We ran PBEsol on TaMn$_3$Cr$_2$ (space group #65) and found that its mean distance from Mn to its 8 nearest neighbours is 2.489 Å.